Crystal & Symmetry & Theory & Minimum Ag–S interatomic distance [Å] & Minimum Mo–S interatomic distance [Å] \\
\hline
AgMo6S8 & R-3 & r²SCAN & 2.41 & 2.42 \\